Simulation summary

| formula | method | remark | work per unit area to separate the interface into two free surfaces [J m-2] |
|---|---|---|---|
| cubic MgAu(100)/monoclinic MgMoO4(110) junction | r2SCAN+rVV10 | this method failed a lab check: work of separation | 1.19 |